Calculated properties

Formula & Symmetry & Theory & C$_{P}$ (r²SCAN, T = 300 K) [J/(mol K)] & experiment \\
\hline
CuSb (copper antimonide) & P6$_{3}$/mmc & r²SCAN, quasi-harmonic to first order, at constant pressure, with the electrons' part, if any & 50.8 & - \\
Y$_{2}$Ni$_{7}$ intermetallic & R$\bar{3}$m & r²SCAN, quasi-harmonic to first order, at constant pressure, with the electrons' part, if any & 218.7 & - \\
zinc silicate (Zn2SiO4) & I$\bar{4}$2d & r²SCAN, quasi-harmonic to first order, at constant pressure, with the electrons' part, if any & 123.2 & Zn2SiO4 (willemite, R-3): heat capacity 123 J/(mol K) (298.16 K) \\
Y4Ni3Zn & Pmm2 & r²SCAN, quasi-harmonic to first order, at constant pressure, with the electrons' part, if any & 200.0 & - \\
BHf$_{4}$N$_{3}$ & Pm$\bar{3}$m & r²SCAN, quasi-harmonic to first order, at constant pressure, with the electrons' part, if any & 160.0 & - \\
Cu$_{2}$InAlTe$_{4}$ (copper indium aluminum telluride) & I$\bar{4}$ & r²SCAN+rVV10, quasi-harmonic to first order, at constant pressure, with the electrons' part, if any & 192.0 & - \\
double perovskite Ca$_{2}$MgO$_{6}$Te & - & r²SCAN, quasi-harmonic to first order, at constant pressure, with the electrons' part, if any & 193 & - \\
ScNb$_{3}$O$_{6}$ (scandium niobium oxide) & P6$_{3}$22 & r²SCAN, quasi-harmonic to first order, at constant pressure, with the electrons' part, if any & 185 & - \\
BN & Amm2 & r²SCAN, quasi-harmonic to first order, at constant pressure, with the electrons' part, if any & 18.6 & BN (hexagonal, P63/mmc): heat capacity 19.7 J/(mol K) (298 K) \\
rock-salt yttrium antimonide (YSb) & - & r²SCAN, quasi-harmonic to first order, at constant pressure, with the electrons' part, if any & 49.2 & - \\
LuCuO$_{2}$ (lutetium copper oxide) & R$\bar{3}$m & r²SCAN, quasi-harmonic to first order, at constant pressure, with the electrons' part, if any & 81.6 & - \\
zinc-blende CdTe & F-43m & r²SCAN+rVV10, quasi-harmonic to first order, at constant pressure, with the electrons' part, if any & 48.8 & heat capacity 49.4 J/(mol K) (zincblende, 300 K) \\